{"formula": "SnF4", "sg": "I4/mmm", "xc": "optB86b-vdW", "cell volume (Z = 2) [Å³]": 134.0}
{"formula": "orthorhombic Zr₂RhCu", "sg": "Amm2", "xc": "DFT-r2SCAN", "cell volume (8 atoms) [Å³]": 143.5}
{"formula": "tetragonal BaTi₄O₆", "sg": "P4/mmm", "xc": "r2SCAN+U", "cell volume (Z = 1) [Å³]": 134.2, "volume per atom [Å³]": 12.20}
{"formula": "hexagonal YAgO₂", "sg": "P6₃/mmc", "xc": "DFT-PBEsol", "cell volume (8 atoms) [Å³]": 129.1, "volume per atom [Å³]": 16.13}
{"formula": "orthorhombic Mg₂CdZn₂O₅", "sg": "Imm2", "xc": "r2SCAN+D3(BJ)", "cell volume [Å³]": 249.3, "number of formula units Z": 2}
{"formula": "rhombohedral GePbCSn", "sg": "R3m", "xc": "DFT-PBEsol", "cell volume (hexagonal axes) [Å³]": 265.3, "number of atoms in the cell": 12}
{"formula": "orthorhombic ScVPt₂", "sg": "Amm2", "xc": "DFT-PBEsol", "cell volume (8 atoms) [Å³]": 126.0, "volume per atom [Å³]": 15.75}
{"formula": "orthorhombic Ti₂GaGe₃", "sg": "Amm2", "xc": "DFT-PBEsol", "cell volume (Z = 2) [Å³]": 186.3, "volume per atom [Å³]": 15.53}
{"formula": "trigonal LaGaTeO₆", "sg": "P312", "xc": "r2SCANh", "cell volume (Z = 1) [Å³]": 119.5}
{"formula": "monoclinic CoS₂Cl₂", "sg": "C2/m", "xc": "DFT-PBEsol", "cell volume [Å³]": 402.2, "number of formula units Z": 4, "volume per atom [Å³]": 20.11}
{"formula": "rhombohedral Ni₂CuC₂", "sg": "R-3m", "xc": "r2SCAN+rVV10", "cell volume (hexagonal axes) [Å³]": 281.4, "number of formula units Z": 6}
{"formula": "ZrPd6Bi", "sg": "P4/mmm", "xc": "r2SCAN+rVV10", "cell volume [Å³]": 131.1, "number of formula units Z": 1}